Simulation summary

* Ta4Ti2C3 (space group P31m): HSE06 softest optical mode frequency at q = 0 (negative if unstable) 137.5 cm-1
* Ti3MoIr2 (space group Cmmm), +0.5% biaxial strain in the (001) plane: HSE06 softest optical mode frequency at q = 0 (negative if unstable) 116.5 cm-1
* ordered Cd0.5Zn0.5SnO3 (space group R3): PBEsol softest optical mode frequency at q = 0 (negative if unstable) 107.3 cm-1
* Hf2ZrGa3Al6 (space group Fmmm), at 4 GPa: r2SCAN softest optical mode frequency at q = 0 (negative if unstable) 74.72 cm-1
* BaZnSi (space group P63/mmc): HSE06 softest optical mode frequency at q = 0 (negative if unstable) 66.88 cm-1
* BaCa2SeO6 (space group R-3), +2% biaxial strain in the (0001) plane: PET-OMat-S (machine-learned potential) softest optical mode frequency at q = 0 (negative if unstable) 71.59 cm-1
* Bi4O7 (space group P-1): PBEsol softest optical mode frequency at q = 0 (negative if unstable) 44.76 cm-1
* BiSbO4 (space group I41/a), on the lattice of BiVO4: PBEsol softest optical mode frequency at q = 0 (negative if unstable) -29.21 cm-1